Computed values

## BiNb5(010) (space group Cmmm)
r2SCAN results
E_surf: 1.46 J m⁻²

## Tm2O3 (space group R-3c)
HSE06 results
E_form: -3.75 eV/atom
measured: Tm2O3 (body-centred cubic): formation enthalpy = -451.4 kcal/mol (298.15 K)

## Mn2LuO5 (space group Pbam)
r²SCAN+U results
Lu-site Vzz: 10.9 ×10²¹ V/m²
EFG asymmetry parameter η at the Lu site: 0.87
absolute value of the nuclear quadrupole coupling constant of lutetium: 922 MHz
frequency of the uppermost Lu NQR line: 182 MHz

## RhBa4I2Cl (space group P2/m)
r²SCAN+rVV10 results
Fermi-level DOS including spin-orbit effects: 0.62 per eV per atom

## Ga5Pt (space group P2_1/m)
r2SCAN results
E_form: -0.32 eV/atom

## Zn2Sc6CO (space group Fm-3m)
r2SCAN results
optical dielectric constant (real part, 633 nm): 2.4
Im(ε) at 633 nm: 17

## NbMnTe4 (space group P2/m)
r²SCAN+rVV10 results
μ_0M_s: 0.29 T
spin polarization at EF: 61 %

## GaAu3Ca (space group I4mm)
AM05 results
calculated band gap: 0.00 eV

## BiCa6Sb3 (space group Cmc2_1)
r²SCAN+rVV10 results
energy above the ground-state hull: 94 meV per atom
cohesive energy (E_coh): 3.51 eV/atom
density: 3.78 g/cm3
energy of formation including the spin-orbit interaction: -1.080 eV/atom

## In2LiS3I (space group Cm)
r²SCAN+rVV10 results
E_form: -0.91 eV/atom

## RhMgBa3O6 (space group R-3c)
r2SCAN results
volume per atom: 15.3 Å³/atom

## SnIrTm (space group P-62m), Ir_i migration, path: the easiest that leads in all three directions
r²SCAN on a learned potential's paths results
3D migration barrier: 1.29 eV